L12 MnPt3 (Pm-3m) by BLYP → cell volume (Z = 1) 64.07 Å³, volume per atom 16.02 Å³